First-principles data

At the AM05 level, monoclinic Sr$_2$Hf$_2$Pb$_2$Bi in Cc, #9 shows a formation energy of -0.3 eV/atom.
At the PBEsol level, neutral V$_{\mathrm{Ni}}$ in tetragonal NiCo$_2$S$_4$ in I4$_1$/amd, #141 (28 atoms/cell) shows a mean outward shift of the defect site's first shell of neighbours of -0.001 Å and a largest shift of a host atom of 0.038 Å.
At the r2SCAN+rVV10 level, trigonal Nb$_3$C$_{14}$Te$_6$ in P3, #143 shows a formation energy of -0.2 eV/atom.
According to DD-r2SCANH with spin-orbit coupling, monoclinic NaGe$_2$N$_3$ in Cm, #8 has a calculated band gap of 4.1 eV.